Calculated properties

Crystal	Symmetry	Case	Functional	Remark	Result
Rh-Pt-Cu-Sn compound RhPtCuSn	F4̄3m, #216	-	r2SCAN	-	reflectivity for light of wavelength 450 nm 39 %; reflectivity for light of wavelength 550 nm 46 %; reflectivity for light of wavelength 633 nm 55 %; reflectivity for light of wavelength 650 nm 57 %
Mg-Ir-In compound Mg₂Ir₃In	Cmmm, #65	-	r2SCAN	-	DOS at the Fermi level 0.33 per eV per atom
bismuth thiophosphate	Ibca, #73	-	r2SCAN+rVV10	-	electron effective mass along b 0.30 mₑ; effective mass of electrons along the crystallographic a axis 0.50 mₑ; electron effective mass m_e* along the c direction 1.2 mₑ
Zn-Ga-Al compound Zn₂GaAl	P4/mmm, #123	-	r2SCAN	-	average Bader volume per Zn atom 15.5 Å³; average Bader volume per Ga atom 18.1 Å³; average Bader volume per Al atom 12.8 Å³
Co-Cu-Be compound CoCuBe	P4/mmm, #123	double counting: fixed, bands: r2scan, kelvin: 600	r2SCAN+DMFT at 600 K with a fixed double counting	-	magnetic-ion contribution to the states at the poorer edge of the DMFT gap (0 if there is no gap or a wide band sets it) 0.00 %
neodymium bismuth oxide NdBiO₄	P2/c, #13	-	r2SCAN	-	per-atom electron population of the occupied O(2p) states 4.9; VBM-referenced center of mass of the occupied O 2p partial DOS -1.73 eV
Na5GdMo4O16	I41/a	at 300 K	r2SCAN	-	lattice thermal conductivity along the a axis within a single 100 nm grain 1.2 W m⁻¹ K⁻¹; κ_L along b in a single 100 nm grain 1.2 W m⁻¹ K⁻¹; κ_L ∥ c (within one 100 nm grain) 1.1 W m⁻¹ K⁻¹
chromium oxide Cr₆O₁₁	P1̄, #2	-	r2SCAN+U+rVV10	-	largest atom-resolved magnetic moment 2.16 Bohr magnetons; saturation magnetization 1.00 T; absolute spin polarisation at the Fermi level 100 %; ferromagnetic stabilization energy relative to the lowest competing magnetic order 20 meV per magnetic atom
orthorhombic Ti₉Se₂(010) deposited on monoclinic LuTaO₄(111̄)	-	-	r2SCAN+rVV10	this method failed a lab check: work of separation	work of separation per unit area 1.72 J m-2
Hf-Re-Rh compound Hf₂ReRh	P4/mmm, #123	-	r2SCAN	-	elastic tensor component C33 365.4 GPa; elastic tensor component C44 77.21 GPa; Poisson's ratio (Voigt–Reuss–Hill average) 0.306; isotropic aggregate V_P 4.609 km s⁻¹; isotropic aggregate V_S 2.435 km s⁻¹; Debye temperature derived from elastic moduli 314.1 K
nabimusaite (KCa₁₂Si₄O₁₈(SO₄)₂F)	-	-	r2SCAN	-	m_h (∥ ab) 7.8 mₑ
magnesium tin fluoride MgSnF₄	Cmc2₁, #36	-	r2SCAN	-	electric field gradient (EFG) V_zz at magnesium nuclei 1.86 ×10²¹ V/m²; quadrupole asymmetry parameter for magnesium 0.18; magnitude of C_Q(Mg) 8.97 MHz; max. NQR freq. (Mg) 2.67 MHz; electric field gradient (EFG) V_zz at tin nuclei -19.2 ×10²¹ V/m²; quadrupole asymmetry parameter for tin 0.12
Ba-Pt-Ga compound Ba₃Pt₇Ga₂	C2/m, #12	-	r2SCAN	-	density of states within about 0.4 eV of the Fermi energy 0.364 states/eV per atom
NaNbS6	Cc	-	r2SCAN	-	upper-bound estimate of the polarization reversal barrier E_b 314 meV atom⁻¹; upper bound on the polar well depth 199 meV atom⁻¹; total-energy difference E(nonpolar reference) − E(polar) 199 meV atom⁻¹
tetragonal BiOI(001) deposited on monoclinic Gd₃BiO₃(100)	-	-	r2SCAN+rVV10	-	work of separation per unit area 0.48 J m-2; shortest distance across the interface 3.30 Å
Si₂GeSn	R3m, #160	at 4 GPa	HSE06	-	calculated minimum vertical band gap 0.738 eV
Pu₂H₃Cl	P3̄m1, #164	-	r2SCAN	-	D(E_F) with spin-orbit interaction 0.66 per eV per atom
La2Rh3Ir3B4	P2/m	-	r2SCAN	-	elastic constant C44 112 GPa; elastic constant C55 150 GPa; elastic constant C66 107 GPa; elastic constant C15 2.4 GPa; elastic constant C25 1.8 GPa; elastic constant C35 4.1 GPa
Ni-Pd-Au compound NiPd₄Au₂	Cmmm, #65	-	r2SCAN	-	average Bader volume per Ni atom 10.5 Å³; average Bader volume per Pd atom 15.2 Å³; average Bader volume per Au atom 18.0 Å³
PrZr3F15	R3m	-	r2SCAN	-	F_vib(50 K) 50 meV atom⁻¹; F_vib(100 K) 48 meV atom⁻¹; F_vib(200 K) 34 meV atom⁻¹; F_vib(298 K) 12 meV atom⁻¹; F_vib(600 K) -95 meV atom⁻¹; F_vib(1000 K) -294 meV atom⁻¹
sodium barium uranium oxide NaBa₄U₃O₁₂	Im3̄m, #229	-	r2SCAN+U	-	calculated SOC-corrected band gap 2.06 eV
silver magnesium tin sulfide Ag₂MgSnS₄	I4̄, #82	Sr incorporated on the Ag sublattice, Wyckoff position 2c at (0, 0.5, 0.25), growth conditions giving the defect its lowest formation energy	r2SCAN with HSE06 band edges	-	defect formation enthalpy with the Fermi energy at midgap 0.91 eV
Rh-Ir-Pt compound Rh₅Ir₄Pt	P4/mmm, #123	-	r2SCAN	-	average volume per atom 14.1 Å³/atom
BaBiSe3	C2/m	-	r2SCAN+rVV10	-	magnitude of C_Q(Bi) 358 MHz; max. NQR freq. (Bi) 59.6 MHz
magnesium cyanamide	P6₃/mmc, #194	-	r2SCAN	-	highest polar LO phonon frequency 2284 cm-1
Nb-Mo-Co compound Nb₆Mo₅Co	Immm, #71	-	PET-OMat-S (machine-learned potential)	-	K_0 205 GPa
LaMoBO₆	P2₁, #4	-	r2SCAN	-	energy above the hull (EAH) 1 meV atom⁻¹; cohesive energy E_c 6.47 eV/atom; ρ_calc 4.90 g/cc
cesium lutetium iron oxide CsLuFeO₃	Cmcm, #63	-	r2SCAN+U	-	nearest-neighbour Fe–O distance 1.96 Å; nearest-neighbour Lu–O distance 2.26 Å; nearest-neighbour Cs–O distance 3.14 Å
Ca-Ir compound Ca₄Ir	I4₁/amd, #141	(101) surface, terminated by Ca over Ca and 2 Ca	r2SCAN	-	E_vac − E_F 2.76 eV
titanium gallium oxide Ti₂GaO	P6₃/mmc, #194	-	r2SCAN	the magnetic order is undecided	largest atom-resolved magnetic moment 0.19 Bohr magnetons; saturation magnetization 0.00 T; absolute spin polarisation at the Fermi level 0.00 %; ferromagnetic stabilization energy relative to the lowest competing magnetic order -1 meV per magnetic atom
FeIrPt6	I4/mmm	-	PBEsol	without LO-TO splitting	highest Γ-point phonon frequency 224 cm-1
Ir-Co compound Ir₃Co₅	I4̄m2, #119	-	r2SCAN	-	cell length a 3.669 Å; lattice parameter c 14.80 Å; ρ_calc 14.52 g/cc; ⟨d_NN⟩ 2.561 Å; mean Ir–neighbor distance (12 nearest neighbors) 2.612 Å